Computed values

ZrSn6 (No. 225) by DFT (r2SCAN) -> unit-cell volume 748.6 Å³, number of atoms in the cell 28, volume per atom 26.74 Å³
W2Cu3Zn (No. 123) by PET-OMat-S (machine-learned potential) -> volume of the unit cell (6 atoms) 81.75 Å³